When CoPdPt (P3m1) is calculated with MACE-MPA-0 (machine-learned potential), the unit cell volume (Z = 1) is 43.02 Å³.

We ran HISS on AlCuPt2 (Fm-3m, #225) and found that its unit cell volume is 218.6 Å³, its number of atoms in the cell is 16 and its volume per atom is 13.66 Å³.

When In6Te3Se2S (Cm, #8) is calculated with PBE+D3(BJ), the unit cell volume (24 atoms) is 672.5 Å³ and the volume per atom is 28.02 Å³.

We ran DFT (LDA) on K5RbP2 (P3m1, #156) and found that its unit cell volume (8 atoms) is 261.3 Å³.

When NiPtFePd (Pmmm, #47) is calculated with DFT-PBE, the unit cell volume is 54.62 Å³, the number of atoms in the cell is 4 and the volume per atom is 13.65 Å³.

We ran r²SCAN+rVV10 on C12H18ClNO2 (P21) and found that its unit cell volume is 622.2 Å³ and its number of atoms in the cell is 68.

When Zr2EuSrO6 (Imm2, #44) is calculated with DFT-r2SCAN, the unit cell volume is 277.0 Å³ and the number of formula units Z is 2.

We ran PET-OMat-S (machine-learned potential) on NbTi2CN2 (I4mm, #107) and found that its unit cell volume is 124.3 Å³ and its number of atoms in the cell is 12.